| crystal | space group | case | method | remark | result | experiment |
|---|---|---|---|---|---|---|
| K₃Mn₂O₈ | C2/m, monoclinic | - | DFT-r2SCAN | - | average spin moment per Mn atom including induced moments 0.50 μB | - |
| BaC2O4·2H2O | P21/c | - | r2SCAN+rVV10 | without LO-TO splitting | maximum zone-center phonon frequency (no LO-TO splitting) 3466 cm⁻¹ | - |
| LaRhO₃(001) covered by Au(110) | - | - | r2SCAN+rVV10 | - | shortest film–substrate distance 2.09 Å; potential step due to the interface dipole 0.472 eV | - |
| GaNi₂SbZr₂ | I-42d, tetragonal | - | DFT-r2SCAN | signs depend on the cell's orientation | e14 coefficient -0.23 C m⁻²; e36 coefficient -0.20 C m⁻² | - |
| beta-barium metaphosphate | - | - | DFT-r2SCAN | - | C11 133 GPa; C12 32.3 GPa; C13 25.2 GPa; C22 77.3 GPa; C23 23.7 GPa; C33 83.7 GPa | - |
| ReH₇C₂O₅ | P-1, triclinic | - | r2SCAN+rVV10 | - | convex hull distance ΔE_hull 192 meV atom⁻¹; cohesive energy (E_coh) 4.41 eV per atom; crystallographic density Dx 3.70 g/cm³; E_form (SOC) -0.806 eV per atom | - |
| CdCu₂GeS₂Te₂ | Fmm2, orthorhombic | under uniaxial strain of +1.5% in the [001] direction | PET-MAD-S 1.6+D3(BJ) (machine-learned potential) | - | average volume per atom 23.6 Å³ per atom | - |
| V₂O₅(001) covered by TiAl₃(101) | - | - | r2SCAN+rVV10 | - | shortest film–substrate distance 1.72 Å; potential step due to the interface dipole -2.74 eV | - |
| As₄Ca₃Pt₂ | C2/m, monoclinic | - | DFT-r2SCAN | - | nearest-neighbour bond length d(Pt–As) 2.41 Å; nearest-neighbour bond length d(Ca–Pt) 3.07 Å; nearest-neighbour bond length d(Ca–As) 3.11 Å | - |
| CsI₈MnZn₂ | R-3, rhombohedral | - | r2SCAN+U+rVV10 | - | density of states at the Fermi level 0.82 per eV per atom | - |
| Br₆KLiNp | P-31c, trigonal | - | r2SCAN+U | - | Np magnetic moment 2.99 μB | - |
| Au₂BaInZn₂ | P-3m1, trigonal | - | DFT-r2SCAN | - | zz component of the Ba electric-field-gradient tensor in its principal axis system -8.90 ×10²¹ V/m²; (Vxx − Vyy)/Vzz at the Ba site 0.00; Ba quadrupolar coupling constant CQ (absolute value) 50.8 MHz; highest-frequency Ba NQR line 25.4 MHz; zz component of the Zn electric-field-gradient tensor in its principal axis system 5.86 ×10²¹ V/m²; (Vxx − Vyy)/Vzz at the Zn site 0.00 | - |
| Cs₃PmTe₆Tm₂ | C2/m, monoclinic | - | r2SCAN+rVV10 | 4f levels left out | convex hull distance ΔE_hull 3 meV atom⁻¹; crystallographic density Dx 5.89 g/cm³; E_form (SOC) -1.633 eV per atom | - |
| Ca2BiSb2 | Immm | +2.4% biaxial strain in the (100) plane, other dimensions held | DFT-PBEsol | - | minimum optical phonon frequency ω_min at the Γ point (imaginary modes negative) 51.10 cm⁻¹ | - |
| Ga₄N₆Zn₃ | Pnnm, orthorhombic | - | DFT-r2SCAN | - | average volume per atom 12.5 Å³ per atom | - |
| CaIn₄S₈Sn | R3m, rhombohedral | - | r2SCAN+rVV10 | - | optical reflectivity R at 450 nm 29 %; optical reflectivity R at 550 nm 23 %; optical reflectivity R at 633 nm 22 %; optical reflectivity R at 650 nm 21 % | - |
| glassy silicon boron oxynitride (Si₀.₇B₀.₃O₁.₆₁₁N₀.₁₅₉) | - | - | r2SCAN with HSE06's shift | a learned potential made the glass | calculated Eg (Tauc) 6.649 eV; refractive index at a wavelength of 633 nm 1.515 | - |
| YPt₂(100)/PdSe(001) interface | - | - | r2SCAN+rVV10 with HSE06 band edges | this method failed a lab check: a barrier's change between two metals on one substrate | Schottky barrier to the conduction band 0.10 eV; Schottky barrier to the valence band 0.81 eV | - |
| BaMgSi | P6₃/mmc, hexagonal | - | DFT-PBEsol | - | minimum optical phonon frequency ω_min at the Γ point (imaginary modes negative) 50.29 cm⁻¹ | - |
| Cu₂RbSc₃Te₆ | C2/m, monoclinic | - | r2SCAN+rVV10 | - | 5s orbital population per Te atom (occupied states) 1.8; occupied Te 5s band centre relative to the VBM -11.45 eV; 5p orbital population per Te atom (occupied states) 4.7; occupied Te 5p band centre relative to the VBM -3.01 eV | - |
| NpO₆PbZr | P-31c, trigonal | - | DFT-r2SCAN | - | μ_0M_s 0.082 T | - |
| bixbyite indium oxide | Ia-3, cubic | +2.4% biaxial strain parallel to (001) | DFT-r2SCAN | - | minimum optical phonon frequency ω_min at the Γ point (imaginary modes negative) 98.40 cm⁻¹; average ε∞ 4.424; long-wavelength refractive index n∞ averaged over polarisation directions 2.103 | unstrained In2O3 (Ia-3): electronic permittivity = 3.95, refractive index = 2.043 (single crystal, at 800 nm) |
| Ba₃O₇Zr₂ | I4/mmm, tetragonal | - | DFT-r2SCAN | - | calculated band gap 3.72 eV | - |
| NaCdP | P4/nmm | - | DFT-PBEsol | doubtful: the gap is so narrow that the bands may be inverted | conduction-band effective mass 0.04 mₑ | - |
| sodium iron double molybdate | C2/c, monoclinic | - | r2SCAN+U | - | phonon free energy at 50 K 69 meV atom⁻¹; phonon free energy at 100 K 66 meV atom⁻¹; phonon free energy at 200 K 55 meV atom⁻¹; phonon free energy at 298 K 36 meV atom⁻¹; phonon free energy at 600 K -58 meV atom⁻¹; phonon free energy at 1000 K -238 meV atom⁻¹ | - |
| strontium bromide | Pnma, orthorhombic | electrons in the conduction band | r2SCAN+SOC | - | max. power factor/τ (T = 300 K) 11 ×10¹⁰ W/(m K² s); max. power factor/τ (T = 900 K) 36 ×10¹⁰ W/(m K² s) | - |
| CoLi₄O₆Pb | C2, monoclinic | - | r2SCAN+U | - | effective mass of holes in the b direction 1.8 mₑ; valence-band hole effective mass at an angle of 6° to the reciprocal axis c* 2.9 mₑ; hole effective mass at 6 degrees from the crystallographic a direction 5.3 mₑ | - |
| Bi₂CsGaRb₂ | Ibam, orthorhombic | - | r2SCAN+rVV10 | - | Rb quadrupolar coupling constant CQ (absolute value) 17.5 MHz; highest-frequency Rb NQR line 8.97 MHz; zz component of the Ga electric-field-gradient tensor in its principal axis system 0.72 ×10²¹ V/m²; (Vxx − Vyy)/Vzz at the Ga site 0.71; Ga quadrupolar coupling constant CQ (absolute value) 2.99 MHz; highest-frequency Ga NQR line 1.61 MHz | - |
| C₂NO₂Y₆ | C2/m, monoclinic | - | DFT-r2SCAN | - | resistivity–mean free path product along the worst axis 38.2 ×10⁻¹⁶ Ω m² | - |
| Cl₈KPaRb₂ | P2/m, monoclinic | - | r2SCAN+rVV10 | - | ⟨V_Bader⟩(Rb) 28.7 Å3; ⟨V_Bader⟩(K) 23.7 Å3; ⟨V_Bader⟩(Pa) 17.6 Å3; ⟨V_Bader⟩(Cl) 35.0 Å3 | - |
| Ag₂CuF₈Pb | P-1, triclinic | - | r2SCAN shifted to the HSE06 gap | - | refractive index at 589 nm at 38° to the c axis 2.14; refractive index for 589 nm light polarised at an angle of 35° to the a-axis 1.98; 589 nm refractive index along an indicatrix axis inclined at 31° to b 6.81 | - |
| Cl₆LiRbTh | P-31c, trigonal | - | DFT-HSE06 | - | calculated minimum vertical gap between the valence and conduction bands 6.73 eV; calculated Eg^SOC 6.63 eV; calculated smallest direct gap including spin–orbit coupling (SOC) 6.65 eV | - |